compound; space group; method; remark; result
MgCdSn2P4; I-4; PET-OMat-S+D3(BJ) (machine-learned potential); -; lowest zone-centre optic mode frequency (negative when imaginary) 65.45 1/cm
Sm3AgSiS7; P63; r2SCAN; without LO-TO splitting; maximum zone-center phonon frequency (no LO-TO splitting) 555 1/cm